[DFT-PBE] Ni4GeSi3 in #6: volume of the conventional unit cell (8 atoms) = 101.7 Å³
[PET-OMAD-S (machine-learned potential)] Pb4S3Se in #6 (remark: doubtful): volume of the conventional unit cell = 211.4 Å³, number of atoms in the cell = 8